Calculated properties

- Sn2OF2 in P21/m: r2SCAN+rVV10 E_hull 65 meV/atom, crystal binding energy relative to isolated atoms 4.30 eV atom⁻¹, density 5.54 g/cm3, spin-orbit-corrected formation energy per atom -1.977 eV atom⁻¹; vs observed: Sn2OF2 (C2/m): density = 5.11 g/cm³ (single crystal, measured density)
- Br8Ca2NaSb in P2/m: r2SCAN+rVV10 E_hull 34 meV/atom, crystal binding energy relative to isolated atoms 3.32 eV atom⁻¹, density 3.77 g/cm3, spin-orbit-corrected formation energy per atom -1.630 eV atom⁻¹
- Cl2OTa in C2/m: r2SCAN+rVV10 E_hull 0.0 meV/atom, crystal binding energy relative to isolated atoms 5.61 eV atom⁻¹, density 5.59 g/cm3, spin-orbit-corrected formation energy per atom -2.155 eV atom⁻¹; vs observed: Cl2OTa (phase not stated): formation enthalpy = -188 kcal/mol
- Ag2RbTe6Y3 in C2/m: r2SCAN+rVV10 E_hull 89 meV/atom, crystal binding energy relative to isolated atoms 4.13 eV atom⁻¹, density 5.30 g/cm3, spin-orbit-corrected formation energy per atom -1.187 eV atom⁻¹